Crystal, Symmetry, Theory, Remark, Result
KSiAsTe, "P21/c, no. 14", r²SCAN, -, total spin moment 0.00 μB per formula unit
intermetallic MnCoGa2, "Fm-3m, no. 225", PBEsol, -, total magnetic moment per formula unit 1.49 μB
Si25C23, "P3m1, no. 156", r²SCAN, -, net moment per formula unit 0.00 μB
CdCoTeO6, "P-31c, no. 163", r²SCAN+U, -, total magnetization per formula unit 0.00 μB
L12 Zr3Al, -, RPBE, -, total spin moment 0.00 μB/formula unit
magnesium selenide (Mg4Se3), "P-43m, no. 215", r²SCANh, -, net moment 0.00 μB/formula unit
intermetallic Sc3FeCo8Al4, "I4/mmm, no. 139", PBEsol, -, magnetic moment per formula unit 5.00 μB
intermetallic CsRb2Pd4Sn2, "Fmm2, no. 42", r²SCAN+rVV10, the magnetic order is undecided, magnetic moment 0.62 μB/formula unit
Ba3MgSi2O8, P-3m1, r²SCAN, -, net moment 0.00 μB/formula unit
CsGaC9Te2, C2/m, r²SCAN+rVV10, -, net magnetic moment 0.00 μB/formula unit
Rb4La3CeS8, R-3m, r²SCAN+rVV10, -, total magnetization 1.00 μB per formula unit
Zn2SiS4, Pmn21, r²SCANh, -, total magnetic moment per formula unit 0.00 μB
intermetallic Sc2Mn2Ni3Rh, "Fmmm, no. 69", PBEsol, another spin order may be lower, total magnetic moment 8.39 μB/formula unit
BiTeSe, C2/m, r²SCAN+rVV10, -, magnetic moment per formula unit 0.00 μB
CsLu2CuTeSe3, "Cmcm, no. 63", r²SCAN+rVV10, -, magnetic moment 0.00 μB/formula unit
Pt4CuSb3, Ibam, r²SCAN+rVV10, -, magnetic moment 0.00 μB/formula unit